Calculated properties

Zr–Cu–Ni–Ta metallic glass (53 at.% Zr, 20 at.% Cu, 16 at.% Ni and 11 at.% Ta); r²SCAN (remark: a learned potential made the glass; not converged); S(300 K) 3.4 μV K⁻¹